{"formula": "Rh2Sb", "sg": "Pnma", "xc": "PBEsol with spin–orbit coupling", "total e–ph coupling constant": 0.34, "partial λ of the lowest three phonon branches relative to λ_tot [%]": 19, "superconducting critical temperature Tc [K]": 0.00, "anisotropic Tc [K]": 0.00, "electronic heat capacity coefficient renormalised by electron-phonon coupling [mJ/(K² mol of formula units)]": 5.9, "spin-summed Fermi-level DOS [per eV per atom]": 0.62}
{"formula": "full-Heusler Ni₂ZrSn", "xc": "PBEsol with spin–orbit coupling", "total e–ph coupling constant": 0.73, "partial λ of the lowest three phonon branches relative to λ_tot [%]": 73, "superconducting critical temperature Tc [K]": 2.6, "anisotropic Tc [K]": 2.6, "McMillan Tc [K]": 2.9, "Tc^AD [K]": 3.0}
{"formula": "Sr2ZnSn3", "sg": "P63/mmc", "xc": "PBEsol with spin–orbit coupling", "total e–ph coupling constant": 0.17, "partial λ of the lowest three phonon branches relative to λ_tot [%]": 28, "superconducting critical temperature Tc [K]": 0.00, "anisotropic Tc [K]": 0.00, "electronic heat capacity coefficient renormalised by electron-phonon coupling [mJ/(K² mol of formula units)]": 2.3, "spin-summed Fermi-level DOS [per eV per atom]": 0.14}
{"formula": "Al", "sg": "Fm-3m", "xc": "r²SCAN", "total e–ph coupling constant": 0.38, "superconducting critical temperature Tc [K]": 0.32, "anisotropic Tc [K]": 0.36, "McMillan Tc [K]": 0.38, "Tc^AD [K]": 0.38, "SC gap [meV]": 0.049, "measured": "electron–phonon coupling constant 0.38 (by McMillan's formula), superconducting temperature 1.17 K (crystalline bulk element, uncharged)"}